Simulation summary

- trigonal Ba2OsO6 (space group P-3m1): r2SCAN+D3(BJ) conventional cell volume (Z = 1) 127.0 Å³
- LuNiSi (space group I41md): MACE-MPA-0 (machine-learned potential) conventional cell volume (Z = 4) 207.3 Å³
- trigonal LuHfSbO6 (space group P312): vdW-DF2 unit cell volume 123.8 Å³, number of formula units Z 1
- tetragonal CoIrAl2 (space group P4/mmm): r2SCAN unit cell volume (Z = 1) 49.72 Å³
- orthorhombic Zn2GeO4 (zinc germanate) (space group Cmmm): PBE0 unit-cell volume (14 atoms) 145.8 Å³, volume per atom 10.41 Å³
- rock-salt TiN (space group Fm-3m): PET-OMAD-S (machine-learned potential) volume of the unit cell 74.24 Å³, number of atoms in the cell 8
- Pr3Mg5Te8 (space group P3m1): r2SCAN unit-cell volume (Z = 1) 537.6 Å³, volume per atom 33.60 Å³
- monoclinic InCl3 (indium(III) chloride) (space group C2/m): r2SCAN unit cell volume 449.6 Å³, number of atoms in the cell 16
- cubic NbAu7 (space group Fm-3m): PET-OMat-S (machine-learned potential) unit cell volume (32 atoms) 574.7 Å³
- hexagonal ScRhSi (space group P-62m): r2SCAN conventional cell volume (9 atoms) 141.2 Å³
- tetragonal Ga3Al2As2Sb3 (space group I-4m2): PBEsol unit-cell volume 527.1 Å³, number of formula units Z 2
- orthorhombic Cr3Ru (space group Immm): HSE06 unit cell volume (Z = 2) 94.26 Å³, volume per atom 11.78 Å³
- LiAu3 (space group Pm-3m): r2SCAN cell volume 65.19 Å³, number of atoms in the cell 4, volume per atom 16.30 Å³
- wurtzite indium antimonide: PBE+D3 unit cell volume (4 atoms) 143.6 Å³
- monoclinic SrSe2 (space group C2/c): LDA unit cell volume (12 atoms) 324.6 Å³
- Ag3ZnAl6 (space group P-3m1): r2SCAN volume of the unit cell (10 atoms) 162.2 Å³